First-principles data

Crystal & Space group & Theory & Result \\
\hline
Mg$_2$MoN$_4$W & P-6m2, no. 187 & AM05 & unit cell volume 77.61 Å³; number of formula units Z 1 \\
GeH$_4$ & P2$_1$2$_1$2$_1$, no. 19 & DFT (LDA) & volume of the unit cell (Z = 4) 207.8 Å³ \\
BCoW & Pnma, no. 62 & DFT-PBEsol & conventional cell volume 120.5 Å³; number of atoms in the cell 12 \\
Cu$_4$Ga$_3$La$_2$Mg & P-4m2, no. 115 & DFT-r2SCAN & unit cell volume 188.8 Å³; number of atoms in the cell 10 \\
Sr2Ca2Dy2NiAl2O11 & C2/m & DFT-r2SCAN & volume of the unit cell (40 atoms) 480.4 Å³ \\
VCr3Mo2Ge2 & C2 & DFT-PBEsol & cell volume V (16 atoms) 206.9 Å³ \\
Ag$_2$O & Pnma, no. 62 & DFT-PBEsol & volume of the unit cell 166.5 Å³; number of formula units Z 4; volume per atom 13.88 Å³ \\
HBiSe2O6 & Cmc21 & r2SCAN+D3(BJ) & volume of the unit cell 667.6 Å³; number of formula units Z 4; volume per atom 16.69 Å³ \\
GdAg18Rh5F36 & P-1 & DFT-r2SCAN & cell volume V (60 atoms) 841.8 Å³ \\
BInSc$_3$ & R-3m, no. 166 & SevenNet-0 (machine-learned potential) & volume of the conventional unit cell (hexagonal axes) 312.0 Å³; number of formula units Z 3 \\
AgAuCd$_4$Li$_2$ & R3m, no. 160 & rSCAN & unit cell volume (hexagonal axes, 24 atoms) 439.7 Å³ \\
normal spinel Mg$_2$O$_4$Sn & Fd-3m, no. 227 & DFT-PBE & volume of the conventional unit cell (Z = 8) 652.2 Å³ \\